First-principles data

BiCrF$_6$ (space group R$\bar{3}$, no. 148) was studied in LDA+U, where its magnetization M equals 0.38 μB/atom.

PuSbO$_5$ (space group C2/c, no. 15) was studied in r²SCAN+U, where its magnetization M equals 0.00 μB/atom.

Within r²SCAN, Ca$_2$ZrO$_3$ (space group P2$_1$/m, no. 11) is found to have a magnetization M of 0.00 μB/atom.

PbMgO$_3$ (space group R3c, no. 161) was studied in r²SCAN, where its magnetization M equals 0.00 μB/atom.

Within r²SCAN, Pd$_3$AgAu (space group C2/m, no. 12) is found to have a magnetization M of 0.04 μB/atom.

Within r²SCAN, Cu$_7$Ti$_{10}$S$_{20}$ (space group Cm, no. 8) is found to have a magnetization M of 0.00 μB/atom.

Within r²SCAN, La$_{12}$YSn$_3$ (space group P4/mmm, no. 123) is found to have a magnetization M of 0.00 μB/atom.

Within r²SCAN+rVV10, Ni$_2$GaAlS$_5$ (space group P6$_3$mc, no. 186) is found to have a magnetization M of 0.00 μB/atom.

Nb$_4$FeC$_2$ (space group Cmcm, no. 63) was studied in r²SCAN, where its magnetization M equals 0.24 μB/atom.

Fe4AlSi3 (space group R3) was studied in r²SCAN, where its magnetization M equals 0.68 μB/atom.

Within SOGGA, the (100) surface of PrSn2 (space group Cmmm) (4.5 Å film) is found to have a magnetization M of 0.95 μB/atom.

Within PBE0, Zn$_2$Ti$_3$O$_8$ (space group P$\bar{1}$, no. 2) is found to have a magnetization M of 0.00 μB/atom.

Within r²SCAN, MgMn$_6$GaGe$_5$ (space group Cm, no. 8) is found to have a magnetization M of 0.00 μB/atom.

V$_2$Co$_3$ (space group I4/mmm, no. 139) (at 8 GPa) was studied in PBEsol+SOC, where its magnetization M equals 0.37 μB/atom.

Within r²SCAN+U+rVV10, Ni(AsF$_6$)$_2$ (space group P$\bar{1}$, no. 2) is found to have a magnetization M of 0.00 μB/atom.

Within r²SCAN, OsTe2 (space group Pa-3) is found to have a magnetization M of 0.00 μB/atom.

Sc4CoNi2 (space group R-3m) was studied in r²SCAN, where its magnetization M equals 0.00 μB/atom.

Within r²SCAN, FeNi2Pd6 (space group P-3) is found to have a magnetization M of 0.78 μB/atom.

Mn$_2$FePtNi$_4$Pd$_4$ (space group P1, no. 1) was studied in HSE12s, where its magnetization M equals 1.43 μB/atom.

Tl2V3O7 (space group Cm) was studied in r²SCAN+U (remark: the magnetic order is undecided), where its magnetization M equals 0.00 μB/atom.

BaAuSn$_3$ (space group I4mm, no. 107) was studied in r²SCAN, where its magnetization M equals 0.00 μB/atom.

CrTa2Se4 (space group C2/m) was studied in r²SCAN, where its magnetization M equals 0.00 μB/atom.

cubic niobium-three-tin was studied in r²SCAN, where its magnetization M equals 0.13 μB/atom.

Within r²SCAN, PtSi2 (space group Pnnm) is found to have a magnetization M of 0.00 μB/atom.